First-principles data

wurtsalt ZnZrN₂ (P3m1)
functional: r²SCAN
BTE-calculated LTC along the a axis at 300 K using r2SCAN: 8.31 W/m·K
lattice contribution to the thermal conductivity along b at 300 K (Boltzmann transport, r2SCAN meta-GGA): 8.31 W/m·K
κph ∥ c (300 K, BTE, r2SCAN): 7.46 W/m·K
phonon mean free path at 50% cumulative lattice thermal conductivity at 300 K (BTE, r2SCAN): 20.9 nm
mean κ_lat at 300 K with no phonon–isotope scattering (r2SCAN phonon BTE): 8.21 W/m·K
four-phonon contribution to the total scattering rate of heat-carrying phonons at 300 K (BTE, r2SCAN): 9.7 %

C₈H₇KO₂S (P2₁/c), vacancy on the S sublattice (VS)
functional: r²SCAN+rVV10 with HSE06 band edges
number of unpaired electrons (q = +2): 0.00
number of unpaired electrons (q = +1): 1
number of unpaired electrons (q = 0): 0.00